Li5PO (space group F-43m, No. 216) by DFT (PBEsol) -> unit cell volume 401.4 Å³, number of atoms in the cell 28
Ti3Rh5Al4 (space group Pmm2, No. 25) by MACE-MPA-0 (machine-learned potential) -> unit cell volume (Z = 1) 174.2 Å³
MgCr4Te8 (space group R-3m, No. 166) by MACE-MPA-0 (machine-learned potential) -> unit cell volume (hexagonal axes, 39 atoms) 1072 Å³
Au2CuSn (space group R3m) by r²SCAN+D3(BJ)-ATM -> unit cell volume (hexagonal axes, 12 atoms) 224.5 Å³
Rb2KIrO6 (space group Fm-3m, No. 225) by r2SCAN meta-GGA -> unit cell volume 691.2 Å³, number of formula units Z 4
Gd2AgHg (space group Fm-3m) by r2SCAN meta-GGA -> unit cell volume (16 atoms) 405.1 Å³, volume per atom 25.32 Å³
MgCd3 (space group I4/mmm) by SG4 -> unit cell volume 165.9 Å³, number of formula units Z 2
La2SeSCl2 (space group Pmn21, No. 31) by HISS+SOC -> unit cell volume 293.0 Å³, number of atoms in the cell 12